{"compound": "MnFeNi6", "space_group": "Fm-3m, #225", "method": "r2SCAN", "unit-cell volume (Z = 4) [Å³]": 352.1, "volume per atom [Å³]": 11.00}
{"compound": "CaTa2O5(OH)2", "space_group": "Amm2", "method": "r2SCAN+rVV10", "unit cell volume (24 atoms) [Å³]": 292.8}
{"compound": "Sr2ZnH6", "space_group": "Fm-3m, #225", "method": "r2SCAN", "conventional cell volume (Z = 4) [Å³]": 423.4}
{"compound": "MoNi4", "space_group": "I4/m, #87", "method": "PET-OMat-S (machine-learned potential)", "conventional cell volume (10 atoms) [Å³]": 116.2, "volume per atom [Å³]": 11.62}
{"compound": "full-Heusler Ba2AuSb", "method": "PBEsol", "volume of the unit cell (16 atoms) [Å³]": 532.6}
{"compound": "Pd5Pt3Si", "space_group": "Imm2, #44", "method": "PET-MAD-S 1.6 (machine-learned potential)", "unit-cell volume (18 atoms) [Å³]": 265.5, "volume per atom [Å³]": 14.75}
{"compound": "ScZrN", "space_group": "P-6m2, #187", "method": "r2SCAN+SOC", "unit cell volume [Å³]": 95.51, "number of atoms in the cell": 6}
{"compound": "La2YScO6", "space_group": "Amm2, #38", "method": "PET-MAD-S 1.6 (machine-learned potential)", "cell volume V (20 atoms) [Å³]": 300.2, "volume per atom [Å³]": 15.01}
{"compound": "K2AuAgS2", "space_group": "C2/m, #12", "method": "r2SCAN", "cell volume (Z = 2) [Å³]": 369.4}
{"compound": "Nb2W2CN3", "space_group": "P3m1, #156", "method": "PET-MAD-S 1.6 (machine-learned potential)", "volume of the conventional unit cell [Å³]": 85.02, "number of formula units Z": 1}
{"compound": "monoclinic CaSi2O5", "method": "vdW-DF-cx", "cell volume V [Å³]": 323.2, "number of formula units Z": 4}
{"compound": "Cd3Zn3S2Se4", "space_group": "P3m1, #156", "method": "N12", "cell volume V (12 atoms) [Å³]": 290.6, "volume per atom [Å³]": 24.22}
{"compound": "In3AlNP3", "space_group": "Cm", "method": "r2SCAN", "unit-cell volume (Z = 2) [Å³]": 347.4, "volume per atom [Å³]": 21.71}
{"compound": "ordered MoSe0.25Te1.75", "space_group": "P3m1, #156", "method": "rev-vdW-DF2", "unit cell volume (12 atoms) [Å³]": 296.7, "volume per atom [Å³]": 24.73}
{"compound": "PbGe3SSe3", "space_group": "Cm", "method": "vdW-DF2", "unit cell volume (Z = 2) [Å³]": 460.0, "volume per atom [Å³]": 28.75}
{"compound": "TaVO4", "space_group": "Pmn2_1, #31", "method": "MACE-MPA-0 (machine-learned potential)", "conventional cell volume [Å³]": 139.0, "number of atoms in the cell": 12}
{"compound": "RbIn2BiI6", "space_group": "R3", "method": "HISS", "cell volume V (hexagonal axes, Z = 3) [Å³]": 1482}
{"compound": "Mg4S2SeTe", "space_group": "P-4m2", "method": "PET-OMat-S (machine-learned potential)", "cell volume [Å³]": 212.8, "number of formula units Z": 1}
{"compound": "ordered FeSn0.5Si0.5", "space_group": "P-6m2, #187", "method": "PET-OMat-S (machine-learned potential)", "volume of the conventional unit cell [Å³]": 184.8, "number of atoms in the cell": 12}
{"compound": "PbLaCuSe3", "space_group": "Pnma, #62", "method": "HSE06", "volume of the conventional unit cell (Z = 4) [Å³]": 603.1}
{"compound": "Li2YBi", "space_group": "Fm-3m, #225", "method": "r2SCAN", "cell volume V (Z = 4) [Å³]": 343.2}
{"compound": "CaAgBiCl6", "space_group": "P-31c, #163", "method": "r2SCAN+rVV10", "unit-cell volume [Å³]": 484.7, "number of formula units Z": 2}
{"compound": "Li3BiO4", "space_group": "Pmn2_1, #31", "method": "RPBE", "conventional cell volume [Å³]": 215.1, "number of formula units Z": 2}
{"compound": "OsRu3P8", "space_group": "C2/m, #12", "method": "PBEsol", "unit cell volume [Å³]": 344.5, "number of atoms in the cell": 24}
{"compound": "ScTi2Si2", "space_group": "P4/mbm", "method": "HSE12s", "volume of the unit cell (10 atoms) [Å³]": 160.5}
{"compound": "CaAgInSi2", "space_group": "I-4m2, #119", "method": "r2SCAN", "cell volume V (10 atoms) [Å³]": 209.1}
{"compound": "Ru2Co3", "space_group": "C2/m", "method": "PBEsol", "cell volume [Å³]": 118.0, "number of formula units Z": 2}
{"compound": "LiMg3Ag4", "space_group": "Im-3m, #229", "method": "PBE", "cell volume (16 atoms) [Å³]": 288.3}
{"compound": "Ti5Ga2", "space_group": "C2/m", "method": "PBEsol", "volume of the unit cell [Å³]": 220.4, "number of atoms in the cell": 14}
{"compound": "K2AsS3", "space_group": "P2_1/c, #14", "method": "r2SCAN", "unit cell volume [Å³]": 727.2, "number of atoms in the cell": 24}
{"compound": "Ba2SrV2O8", "space_group": "P-3", "method": "PBE", "unit cell volume [Å³]": 267.5, "number of formula units Z": 1}
{"compound": "InGe2NbO8", "space_group": "I-4m2, #119", "method": "r2SCAN", "conventional cell volume [Å³]": 274.3, "number of atoms in the cell": 24}